## Ba2Bi2S7 (Imma, orthorhombic)
r²SCAN results
unit-cell volume: 1262 Å³
number of formula units Z: 4

## Cu2HgSiS4 (Pc, monoclinic)
r²SCAN results
unit-cell volume: 308.2 Å³
number of atoms in the cell: 16

## Rh2AgAu3Zn6 (I4mm)
PBEsol results
unit-cell volume (24 atoms): 349.2 Å³

## Ta3VN4O4 (Cm)
r²SCAN results
unit-cell volume: 311.9 Å³
number of atoms in the cell: 24
volume per atom: 13.00 Å³

## Mo3AsP2 (P-6m2, hexagonal)
r2SCAN+SOC results
unit-cell volume: 89.80 Å³
number of atoms in the cell: 6

## Y2Sc3Ni3 (Pbcm, orthorhombic)
r²SCAN results
unit-cell volume: 642.9 Å³
number of formula units Z: 4

## Ta3W2 (I4/mmm)
PBEsol results
unit-cell volume (Z = 2): 167.3 Å³

## MoZrW2C4 (P2/m, monoclinic)
r2SCAN+SOC results
unit-cell volume (Z = 1): 87.31 Å³

## Hf2GeSiO8 (Imm2, orthorhombic)
revTPSS results
unit-cell volume: 256.7 Å³
number of atoms in the cell: 24
volume per atom: 10.70 Å³

## NaH6TeO6F (R3, rhombohedral)
SevenNet-0 (machine-learned potential) results
unit-cell volume (hexagonal axes): 438.5 Å³
number of formula units Z: 3
volume per atom: 9.745 Å³

## NaCu2S2 (R3m, rhombohedral)
r²SCAN results
unit-cell volume (hexagonal axes, Z = 3): 259.9 Å³

## W2Mo (Cmme, orthorhombic)
PET-MAD-S 1.6 (machine-learned potential) results
unit-cell volume (Z = 4): 190.9 Å³

## GaAlP2 (P-4m2, tetragonal)
PET-OMAD-S+D3(BJ) (machine-learned potential) results
unit-cell volume (8 atoms): 158.1 Å³
volume per atom: 19.76 Å³

## BaSrTiO4 (Cmcm, orthorhombic)
r²SCAN results
unit-cell volume: 486.6 Å³
number of atoms in the cell: 28

## Ga2TeSe (Cm, monoclinic)
optB88-vdW results
unit-cell volume (24 atoms): 691.1 Å³

## SnZnTe2 (P3m1)
rVV10 results
unit-cell volume: 276.2 Å³
number of atoms in the cell: 8